Simulation summary

Compound & Symmetry & Case & Functional & Remark & Result \\
\hline
alpha-TaBiO$_4$ & - & substitutional chromium impurity at the tantalum site & r2SCAN with HSE06 band edges & - & luminescence band width at 300 K for capture of an electron by the defect with charge -1 0.72 eV \\
trigonal InPdCa & P31m & substitutional platinum impurity at the palladium site (next to 3 Ca and 6 In), substituted fraction x = 1/9 & r2SCAN+SOC & doubtful: it includes the strain energy of another functional's geometry & energy of substitution -0.41 eV \\
CrVO4-type InVO$_4$(010)/trigonal Te(10-10) heterostructure & - & - & r2SCAN+rVV10 with HSE06 band edges & - & E$_v$(InVO$_4$) - E$_v$(Te) -3.43 eV; E$_c$(InVO$_4$) - E$_c$(Te) 0.80 eV \\
rhombohedral Ba$_6$N$_2$Te$_3$ & R-3c & - & r2SCAN+rVV10 and r2SCAN & - & Fröhlich polaron coupling constant for holes 2.42; hole polaron binding energy 72 meV; effective mass of the hole polaron 1.9 mₑ; average longitudinal optical (LO) phonon energy 29 meV \\